{"compound": "YNb₃O₆", "space_group": "R32", "system": "temperature: 300", "method": "Boltzmann equation in PET-MAD, on a structure that the potential relaxed and DFT didn't", "proportion of lattice thermal conductivity due to interband phonon tunnelling at 300 K (Boltzmann transport, machine-learned interatomic potential) [%]": 0.63, "four-phonon scattering fraction for heat-carrying phonons at 300 K (BTE, MLIP) [%]": 2.8, "cutoff MFP giving half of the total lattice thermal conductivity at 300 K by the BTE with a machine-learned force field [nm]": 67.6, "MLIP lattice thermal conductivity in the a direction at 300 K from the phonon BTE [W/m·K]": 33.58, "κL along b at 300 K (BTE, MLIP) [W/m·K]": 33.58, "c-axis κ_lat at 300 K from Boltzmann transport with a machine-learned force field [W/m·K]": 18.40}